## tetragonal SnGeSi<sub>2</sub> (I-42d, No. 122)
r²SCAN results
Fröhlich α (electrons): 0.007
electron polaron binding energy E<sub>p</sub>: 0.19 meV
electron polaron mass: 0.26 m_0
Fröhlich coupling constant α for holes: 0.007
stabilisation energy of the hole polaron: 0.18 meV

## TbPtSb (F-43m)
r²SCAN results
Fröhlich α (electrons): 0.027
electron polaron binding energy E<sub>p</sub>: 0.45 meV
electron polaron mass: 0.053 m_0
Fröhlich coupling constant α for holes: 0.057
stabilisation energy of the hole polaron: 0.97 meV
effective mass of the hole polaron: 0.25 m_0

## orthorhombic Sr<sub>2</sub>MgAs<sub>2</sub> (Cmc2<sub>1</sub>, No. 36)
r²SCAN+rVV10 and r²SCAN results
Fröhlich α (electrons): 0.953
electron polaron binding energy E<sub>p</sub>: 25 meV
electron polaron mass: 0.44 m_0
Fröhlich coupling constant α for holes: 1.26
stabilisation energy of the hole polaron: 33 meV
effective mass of the hole polaron: 0.88 m_0

## β-InSe (P63/mmc)
r²SCAN+rVV10 and r²SCAN results
Fröhlich α (electrons): 0.278
electron polaron binding energy E<sub>p</sub>: 7.2 meV
electron polaron mass: 0.12 m_0
Fröhlich coupling constant α for holes: 0.589
stabilisation energy of the hole polaron: 15 meV
mean longitudinal optical phonon energy: 26 meV

## hexagonal NH<sub>4</sub>In(C<sub>2</sub>O<sub>4</sub>)<sub>2</sub>·2H<sub>2</sub>O (P6<sub>2</sub>22, No. 180)
r²SCAN+rVV10 and r²SCAN results
Fröhlich α (electrons): 16.9
Fröhlich coupling constant α for holes: 22.0
mean longitudinal optical phonon energy: 37 meV

## tetragonal In<sub>2</sub>WO<sub>6</sub> (P4<sub>2</sub>/mnm, No. 136)
r²SCAN results
Fröhlich α (electrons): 1.82
electron polaron binding energy E<sub>p</sub>: 141 meV
electron polaron mass: 0.91 m_0
Fröhlich coupling constant α for holes: 3.17
stabilisation energy of the hole polaron: 253 meV
effective mass of the hole polaron: 4.1 m_0

## hexagonal Bi<sub>2</sub>Ge<sub>3</sub>O<sub>9</sub> (P6<sub>3</sub>/m, No. 176)
r²SCAN results
Fröhlich α (electrons): 2.71
electron polaron binding energy E<sub>p</sub>: 152 meV
electron polaron mass: 1.5 m_0
Fröhlich coupling constant α for holes: 3.71
stabilisation energy of the hole polaron: 212 meV
effective mass of the hole polaron: 3.8 m_0

## tetragonal SrWO<sub>4</sub> (P4/nbm, No. 125)
r²SCAN results
Fröhlich α (electrons): 3.93
electron polaron binding energy E<sub>p</sub>: 197 meV
electron polaron mass: 3.5 m_0
Fröhlich coupling constant α for holes: 6.86
mean longitudinal optical phonon energy: 47 meV

## rhombohedral TiTa<sub>3</sub>O<sub>6</sub> (R-3, No. 148)
r²SCAN+U results
Fröhlich α (electrons): 1.88
electron polaron binding energy E<sub>p</sub>: 123 meV
Fröhlich coupling constant α for holes: 1.49
stabilisation energy of the hole polaron: 98 meV
mean longitudinal optical phonon energy: 64 meV

## KBe2B3O7 (C2/c)
r²SCAN results
Fröhlich α (electrons): 2.19
electron polaron binding energy E<sub>p</sub>: 184 meV
electron polaron mass: 0.89 m_0
Fröhlich coupling constant α for holes: 6.04
mean longitudinal optical phonon energy: 81 meV

## rhombohedral SrCaNF (R3m, No. 160)
r²SCAN results
Fröhlich α (electrons): 1.88
electron polaron binding energy E<sub>p</sub>: 95 meV
electron polaron mass: 0.57 m_0
Fröhlich coupling constant α for holes: 8.20
mean longitudinal optical phonon energy: 49 meV

## Ho2ZnS4 (Pnma)
r²SCAN results
Fröhlich α (electrons): 1.72
electron polaron binding energy E<sub>p</sub>: 63 meV
electron polaron mass: 0.86 m_0
Fröhlich coupling constant α for holes: 1.74
stabilisation energy of the hole polaron: 64 meV
effective mass of the hole polaron: 0.95 m_0

## orthorhombic Na<sub>2</sub>MgCl<sub>4</sub> (Pbam, No. 55)
r²SCAN results
Fröhlich α (electrons): 3.23
electron polaron binding energy E<sub>p</sub>: 109 meV
electron polaron mass: 0.79 m_0
Fröhlich coupling constant α for holes: 10.0
mean longitudinal optical phonon energy: 32 meV

## AgZnGaS3 (Cm)
r²SCAN results
Fröhlich α (electrons): 0.451
electron polaron binding energy E<sub>p</sub>: 18 meV
electron polaron mass: 0.21 m_0
Fröhlich coupling constant α for holes: 1.30
stabilisation energy of the hole polaron: 52 meV
effective mass of the hole polaron: 1.6 m_0

## Ba2BiInS5 (Cmc21)
r²SCAN+rVV10 and r²SCAN results
Fröhlich α (electrons): 1.52
electron polaron binding energy E<sub>p</sub>: 41 meV
electron polaron mass: 0.42 m_0
Fröhlich coupling constant α for holes: 2.51
stabilisation energy of the hole polaron: 68 meV
effective mass of the hole polaron: 1.5 m_0

## α-AlPO<sub>4</sub>
r²SCAN results
Fröhlich α (electrons): 1.93
electron polaron binding energy E<sub>p</sub>: 176 meV
electron polaron mass: 0.74 m_0
mean longitudinal optical phonon energy: 89 meV

## PdO2 (Pnnm)
r²SCAN results
Fröhlich α (electrons): 0.083
electron polaron binding energy E<sub>p</sub>: 5.1 meV
electron polaron mass: 1.7 m_0
Fröhlich coupling constant α for holes: 0.065
stabilisation energy of the hole polaron: 4.2 meV
effective mass of the hole polaron: 1.2 m_0

## triclinic CaBi<sub>2</sub>F<sub>12</sub> (P-1, No. 2)
r²SCAN+rVV10 and r²SCAN results
Fröhlich α (electrons): 5.51
mean longitudinal optical phonon energy: 36 meV

## rhombohedral Li<sub>4</sub>SrP<sub>2</sub> (R-3m, No. 166)
r²SCAN results
Fröhlich α (electrons): 1.16
electron polaron binding energy E<sub>p</sub>: 44 meV
electron polaron mass: 0.57 m_0
Fröhlich coupling constant α for holes: 1.31
stabilisation energy of the hole polaron: 49 meV
effective mass of the hole polaron: 0.83 m_0

## rhombohedral TlLuSe<sub>2</sub> (R-3m, No. 166)
r²SCAN+rVV10 and r²SCAN results
Fröhlich α (electrons): 2.42
electron polaron binding energy E<sub>p</sub>: 49 meV
Fröhlich coupling constant α for holes: 1.22
stabilisation energy of the hole polaron: 24 meV
effective mass of the hole polaron: 0.33 m_0
mean longitudinal optical phonon energy: 19 meV

## orthorhombic LuAlO<sub>3</sub> (Imma, No. 74)
r²SCAN results
Fröhlich α (electrons): 2.74
electron polaron binding energy E<sub>p</sub>: 184 meV
electron polaron mass: 1.3 m_0
mean longitudinal optical phonon energy: 64 meV

## orthorhombic InAlN<sub>2</sub> (Pna2<sub>1</sub>, No. 33)
r²SCAN results
Fröhlich α (electrons): 0.512
electron polaron binding energy E<sub>p</sub>: 43 meV
electron polaron mass: 0.24 m_0
Fröhlich coupling constant α for holes: 1.47
stabilisation energy of the hole polaron: 125 meV
effective mass of the hole polaron: 2.9 m_0

## cubic ZrV<sub>2</sub>O<sub>7</sub> (Pa-3, No. 205)
r²SCAN results
Fröhlich α (electrons): 2.82
electron polaron binding energy E<sub>p</sub>: 215 meV
electron polaron mass: 1.7 m_0
mean longitudinal optical phonon energy: 73 meV

## orthorhombic Au<sub>2</sub>O(SeO<sub>3</sub>)<sub>2</sub> (Pba2, No. 32)
r²SCAN+rVV10 and r²SCAN results
Fröhlich α (electrons): 0.848
electron polaron binding energy E<sub>p</sub>: 60 meV
electron polaron mass: 1.2 m_0
mean longitudinal optical phonon energy: 71 meV

## monoclinic Ca<sub>2</sub>ZnF<sub>6</sub> (P2<sub>1</sub>/c, No. 14)
r²SCAN results
Fröhlich α (electrons): 4.03
electron polaron binding energy E<sub>p</sub>: 222 meV
electron polaron mass: 1.5 m_0
Fröhlich coupling constant α for holes: 26.5
mean longitudinal optical phonon energy: 52 meV

## CaPdPt2O6 (Cmmm)
r²SCAN results
Fröhlich α (electrons): 1.13
electron polaron binding energy E<sub>p</sub>: 50 meV
Fröhlich coupling constant α for holes: 1.08
stabilisation energy of the hole polaron: 47 meV
effective mass of the hole polaron: 2.3 m_0
mean longitudinal optical phonon energy: 44 meV

## orthorhombic Ba(ClO<sub>4</sub>)<sub>2</sub> (Fddd, No. 70)
r²SCAN results
Fröhlich α (electrons): 4.76
electron polaron binding energy E<sub>p</sub>: 157 meV
electron polaron mass: 2.1 m_0
Fröhlich coupling constant α for holes: 17.9
mean longitudinal optical phonon energy: 31 meV

## tetragonal DyVO<sub>4</sub> (I4<sub>1</sub>/a, No. 88)
r²SCAN results
Fröhlich α (electrons): 4.07
electron polaron binding energy E<sub>p</sub>: 272 meV
electron polaron mass: 9.1 m_0
Fröhlich coupling constant α for holes: 4.01
stabilisation energy of the hole polaron: 268 meV
effective mass of the hole polaron: 9.7 m_0

## monoclinic La<sub>2</sub>InGaO<sub>6</sub> (P2<sub>1</sub>/c, No. 14)
r²SCAN results
Fröhlich α (electrons): 1.89
electron polaron binding energy E<sub>p</sub>: 124 meV
electron polaron mass: 0.73 m_0
mean longitudinal optical phonon energy: 64 meV

## trigonal SrPdTeO<sub>6</sub> (P312, No. 149)
r²SCAN results
Fröhlich α (electrons): 3.53
electron polaron binding energy E<sub>p</sub>: 177 meV
electron polaron mass: 5.4 m_0
Fröhlich coupling constant α for holes: 4.20
stabilisation energy of the hole polaron: 218 meV
effective mass of the hole polaron: 11 m_0

## La2Hf2O5Se2 (I4/mmm)
r²SCAN results
Fröhlich α (electrons): 1.91
electron polaron binding energy E<sub>p</sub>: 108 meV
electron polaron mass: 1.1 m_0

## rhombohedral CaBi<sub>2</sub>Te<sub>4</sub> (R-3m, No. 166)
r²SCAN+rVV10 and r²SCAN results
Fröhlich α (electrons): 0.569
electron polaron binding energy E<sub>p</sub>: 8.9 meV
electron polaron mass: 0.20 m_0
Fröhlich coupling constant α for holes: 0.793
stabilisation energy of the hole polaron: 12 meV
effective mass of the hole polaron: 0.41 m_0